First-principles data

[r2SCAN+U+rVV10] BaCaMn2Cl8 (space group P-3): energy above hull = 114 meV/atom, density = 2.93 g/cm³
[r2SCAN+rVV10] monoclinic Rb₂Tl₃Br₅ (space group C2/m, #12): energy above hull = 51 meV/atom, cohesive energy = 2.93 eV/atom, density = 5.25 g/cm³, formation energy with spin-orbit coupling = -1.265 eV/atom
[r2SCAN] hexagonal Ba₃Ta₆Si₄O₂₆ (space group P6̄2m, #189): energy above hull = 0.0 meV/atom, cohesive energy = 6.98 eV/atom, density = 6.15 g/cm³, formation energy with spin-orbit coupling = -3.229 eV/atom
[r2SCAN+rVV10] orthorhombic BaAcON (space group Pca2₁, #29): energy above hull = 67 meV/atom, cohesive energy = 5.45 eV/atom, density = 6.70 g/cm³, formation energy with spin-orbit coupling = -2.028 eV/atom
[r2SCAN+rVV10] monoclinic BiInS (space group C2/m, #12): energy above hull = 50 meV/atom, cohesive energy = 3.18 eV/atom, density = 6.59 g/cm³, formation energy with spin-orbit coupling = -0.410 eV/atom
[r2SCAN+rVV10] Na8As2Po (space group Immm): energy above hull = 17 meV/atom, cohesive energy = 2.24 eV/atom, density = 3.28 g/cm³, formation energy with spin-orbit coupling = -0.616 eV/atom
[r2SCAN] CsOCN (space group Ima2): energy above hull = 13 meV/atom, cohesive energy = 5.07 eV/atom, density = 3.40 g/cm³
[r2SCAN+rVV10] monoclinic ScPuI₆ (space group C2/m, #12): energy above hull = 48 meV/atom, cohesive energy = 3.46 eV/atom, density = 5.12 g/cm³, formation energy with spin-orbit coupling = -1.275 eV/atom
[r2SCAN+rVV10] monoclinic CsRe₃Se₄Br₂ (space group P2₁/c, #14): energy above hull = 0.0 meV/atom, cohesive energy = 4.69 eV/atom, density = 7.05 g/cm³, formation energy with spin-orbit coupling = -0.809 eV/atom
[r2SCAN+rVV10] monoclinic Cs₂CaThS₄ (space group P2/m, #10): energy above hull = 0.0 meV/atom, cohesive energy = 4.88 eV/atom, density = 4.53 g/cm³, formation energy with spin-orbit coupling = -2.081 eV/atom
[r2SCAN] Na2BaInF8 (space group P2/m): energy above hull = 86 meV/atom, cohesive energy = 4.06 eV/atom, density = 3.88 g/cm³
[r2SCAN+rVV10] triclinic Y₆IrBr₁₀ (space group P1̄, #2): energy above hull = 0.0 meV/atom, cohesive energy = 4.72 eV/atom, density = 4.82 g/cm³, formation energy with spin-orbit coupling = -1.864 eV/atom